Computed values

Compound	Space group	Method	Result
CoNi₄Pt₂	R3m, #160	GGA-PBEsol	unit cell volume (hexagonal axes, 21 atoms) 253.4 Å³
Pt3In5	R-3m	r²SCAN	unit-cell volume (hexagonal axes) 1001 Å³; number of atoms in the cell 48
CoNiV₁₀	C2/m, #12	HSE	unit cell volume 298.7 Å³; number of formula units Z 2; volume per atom 12.45 Å³
Mo₂Nb₄W₃	P-3m1, #164	r²SCAN	unit cell volume (9 atoms) 150.0 Å³
AlCuLiSc	F-43m, #216	r²SCAN	volume of the conventional unit cell 240.5 Å³; number of atoms in the cell 16
GePd₂Si	Pmma, #51	PET-OMat-S (machine-learned potential)	cell volume 122.2 Å³; number of formula units Z 2; volume per atom 15.27 Å³
Zr3Pt4Sb4	I-42m	r2SCAN+D3(BJ)	volume of the unit cell 503.1 Å³; number of atoms in the cell 22
PbTi₃	Cmcm, #63	r²SCAN	unit cell volume (Z = 4) 294.1 Å³
TaNb3As2Bi2	Pmm2	MACE-MPA-0 (machine-learned potential)	volume of the unit cell 162.4 Å³; number of atoms in the cell 8; volume per atom 20.30 Å³
Cs2AuBr7	I4/mmm	HSE	unit cell volume (20 atoms) 792.9 Å³
ordered TaW₀.₅Mo₀.₅	Fm-3m, #225	GGA-PBEsol	unit cell volume 262.6 Å³; number of atoms in the cell 16
Y3Fe3Ga8	Immm	GGA-PBE	cell volume (Z = 2) 489.7 Å³
ordered Rb₀.₅K₀.₅AgSe	P4mm, #99	TM	cell volume (6 atoms) 157.8 Å³
Pb₆S₅Se	P-3m1, #164	GGA-PBE	volume of the unit cell (Z = 1) 330.3 Å³
N₂Ta₂Y	R-3m, #166	r²SCAN	volume of the unit cell (hexagonal axes, 15 atoms) 202.7 Å³; volume per atom 13.51 Å³
CuO₃Ta	R-3c, #167	DFT-LDA	cell volume (hexagonal axes, 30 atoms) 321.4 Å³